{"formula": "Ti9Ta3Sn3C8As3", "sg": "Pm", "xc": "DFT-PBEsol", "cell volume [Å³]": 357.2, "number of atoms in the cell": 26, "volume per atom [Å³]": 13.74}
{"formula": "TiSn2NbTe8", "sg": "P3m1", "xc": "HSE06+D3(BJ)", "unit-cell volume (12 atoms) [Å³]": 321.1}
{"formula": "AlB3N4", "sg": "P-43m", "xc": "DFT (LDA)", "volume of the unit cell [Å³]": 54.31, "number of atoms in the cell": 8}
{"formula": "Ba2Hf3Nb4O18", "sg": "P21/c", "xc": "DFT-r2SCAN", "volume of the conventional unit cell (54 atoms) [Å³]": 739.8}
{"formula": "AgZn6AlTe2S6", "sg": "Cm", "xc": "DFT-r2SCAN", "unit cell volume [Å³]": 705.0, "number of formula units Z": 2}
{"formula": "ScInAl", "sg": "P-6m2", "xc": "PET-OMat-S (machine-learned potential)", "cell volume V (Z = 1) [Å³]": 62.09}
{"formula": "orthorhombic calcium chloride", "sg": "Pnnm", "xc": "PW91", "unit cell volume (6 atoms) [Å³]": 173.4}
{"formula": "KZnCl3", "sg": "Pm-3m", "xc": "DFT-r2SCAN", "cell volume (Z = 1) [Å³]": 117.8}
{"formula": "NaAuTe", "sg": "P63/mmc", "xc": "DFT-r2SCAN", "conventional cell volume (Z = 2) [Å³]": 159.9, "volume per atom [Å³]": 26.65}
{"formula": "CdNi3O4", "sg": "Pm-3n", "xc": "DFT-r2SCAN", "unit-cell volume (Z = 2) [Å³]": 159.1}
{"formula": "La2Pt", "sg": "Pnma", "xc": "DFT-r2SCAN", "unit cell volume [Å³]": 369.6, "number of formula units Z": 4, "volume per atom [Å³]": 30.80}
{"formula": "BaLa3PbBi", "sg": "P4/nmm", "xc": "DFT-PBE", "volume of the conventional unit cell [Å³]": 453.0, "number of formula units Z": 2}